We ran DFT-r2SCAN on interstitial Ar in CoAl4 (space group Cmmm) (remark: with the framework broken) and found that its binding energy of an extra argon atom to the host lattice is -5.53 eV.